DFT-r2SCAN predicts that a (100) slab of Ru2O5 (space group C2/m) (d_slab = 7.7 Å) has an electronic density of states near the Fermi level (within about 0.2 eV) of 0.563 states/eV per atom.
DFT-HSE06 predicts that NbW8 (space group I4/mmm) has an electronic density of states near the Fermi level (within about 0.2 eV) of 0.317 states/eV per atom.